Ga4SbAs3 (space group P-43m); r2SCAN+rVV10 and r2SCAN; mean electronic permittivity: 12.97